DFT results

KFe3O6·2H2O (P1) by r²SCAN+U -> volume of the unit cell 162.9 Å³, number of formula units Z 1